crystal	space group	functional	result
Hf5S2Se6Te2	#156	r²SCAN+rVV10	volume of the conventional unit cell 385.3 Å³; number of atoms in the cell 15; volume per atom 25.68 Å³
Ru4Rh2Pt3	#12	r2SCAN	unit cell volume 254.5 Å³; number of atoms in the cell 18
Mo2AlRh	#123	PET-MAD-S 1.6 (machine-learned potential)	volume of the conventional unit cell 58.83 Å³; number of atoms in the cell 4
Cd8Se3Te5	P3m1	Stillinger-Weber (force field)	unit cell volume 504.5 Å³; number of formula units Z 1; volume per atom 31.53 Å³
zinc-blende GaN	#216	GFN1-xTB (tight binding)	conventional cell volume (Z = 4) 103.3 Å³
SrFeIrO5	#2	r²SCAN+U	volume of the conventional unit cell (16 atoms) 209.4 Å³
MgAg2GeTe4	#42	PET-OMAD-S (machine-learned potential)	unit cell volume 1000 Å³; number of formula units Z 4
RuPt	#59	MACE-MPA-0 (machine-learned potential)	unit cell volume 58.88 Å³; number of atoms in the cell 4
CdHg3Sn2Si2P8	#5	r2SCAN	unit cell volume 748.5 Å³; number of formula units Z 2
Zn2SSe	#166	PBE	volume of the conventional unit cell (hexagonal axes) 215.9 Å³; number of formula units Z 3
Nd2MgGe2	#127	PBE	unit-cell volume (Z = 2) 246.4 Å³; volume per atom 24.64 Å³
SrMg2Ta2O8	#160	r2SCAN	volume of the conventional unit cell (hexagonal axes, Z = 3) 543.7 Å³
NbWCoCu	#25	r2SCAN	unit cell volume (Z = 1) 54.72 Å³
Nd3Gd(BO3)4	#1	r2SCAN	conventional cell volume (Z = 1) 238.0 Å³
BaSrCaTcO6	I-4	r2SCAN	volume of the conventional unit cell (20 atoms) 282.9 Å³
BiAuTe	C2/c	r²SCAN+rVV10	cell volume 682.3 Å³; number of atoms in the cell 24